## MnSi₂Bi (space group P2/m)
r2SCAN+rVV10 results
ρ: 7.72 g/cm³
formation energy with respect to competing phases: 78 meV atom⁻¹
cohesive energy E_c: 4.04 eV atom⁻¹
D(E_F): 0.24 per eV per atom

## LaPd₁₁Ag₂₄ (space group Cm)
r²SCAN results
ρ: 10.63 g/cm³
formation energy with respect to competing phases: 62 meV atom⁻¹
cohesive energy E_c: 3.37 eV atom⁻¹
D(E_F): 0.29 per eV per atom

## amorphous In44Zn29Ga27 oxide
r2SCAN+rVV10 results
remark: a learned potential made the glass
mass density: 6.130 g/cm³
Young modulus: 106.472 GPa
average cation coordination number: 4.948
avg. bond length: 2.053 Å
per-atom formation energy: -1.783 eV atom⁻¹

## K₂Hg(SO₄)₂ (space group R3̄m)
r²SCAN results
ρ: 4.56 g/cm³

## BaIn2Ge2 (space group P-3m1)
GGA-PBEsol results
ρ: 6.16 g/cm³
formation energy with respect to competing phases: 14 meV atom⁻¹
D(E_F): 0.13 per eV per atom

## amorphous Sb16Se49S30Te5
r2SCAN+rVV10 results
mass density: 4.118 g/cm³
Young modulus: 14.539 GPa
avg. bond length: 2.436 Å

## Cs₄Pb₃Sn (space group P4̄3n)
r²SCAN results
ρ: 5.17 g/cm³
formation energy with respect to competing phases: 2 meV atom⁻¹
cohesive energy E_c: 2.21 eV atom⁻¹

## Ga₂RuO₆ (space group P2₁/c)
r²SCAN results
ρ: 5.77 g/cm³
formation energy with respect to competing phases: 58 meV atom⁻¹
cohesive energy E_c: 4.73 eV atom⁻¹

## BaMoAgP₃ (space group P1̄)
r²SCAN results
ρ: 5.79 g/cm³
formation energy with respect to competing phases: 187 meV atom⁻¹
cohesive energy E_c: 4.00 eV atom⁻¹
D(E_F): 0.27 per eV per atom

## FeB₄ (space group P4₂/nmc)
r²SCAN results
ρ: 4.91 g/cm³
cohesive energy E_c: 5.83 eV atom⁻¹

## V13Rh3 (space group Amm2)
r²SCAN results
ρ: 7.63 g/cm³
formation energy with respect to competing phases: 26 meV atom⁻¹
cohesive energy E_c: 5.08 eV atom⁻¹
D(E_F): 0.67 per eV per atom

## LiW₈Si₁₆N₃₂ (space group Cm)
r²SCAN results
ρ: 6.36 g/cm³
formation energy with respect to competing phases: 39 meV atom⁻¹
cohesive energy E_c: 6.22 eV atom⁻¹
D(E_F): 0.09 per eV per atom

## PbPt₂O₄ (space group P1̄)
r2SCAN+rVV10 results
ρ: 12.00 g/cm³
cohesive energy E_c: 4.72 eV atom⁻¹
D(E_F): 0.32 per eV per atom

## Ra3OsO7 (space group P4/mbm)
r²SCAN results
ρ: 8.72 g/cm³
formation energy with respect to competing phases: 9 meV atom⁻¹
cohesive energy E_c: 5.09 eV atom⁻¹

## In₈IrO₈ (space group Fm3̄m)
r²SCAN results
ρ: 7.62 g/cm³

## Hf₂Nb₃Si₄ (space group P2₁/c)
r²SCAN results
ρ: 8.41 g/cm³
formation energy with respect to competing phases: -82 meV atom⁻¹
cohesive energy E_c: 6.50 eV atom⁻¹
D(E_F): 0.32 per eV per atom